orthorhombic BaLu₂O₄ in Cmcm by DFT (r2SCAN) -> total spin moment per formula unit 0.00 μB
MgZnHfS4 in P4122 by r2SCAN+rVV10 -> net moment 0.00 μB/formula unit